First-principles data

formula, symmetry, method, Se 4p-band center vs. VBM (occupied states) [eV]
MnThSe3, Cmcm, r²SCAN, -2.72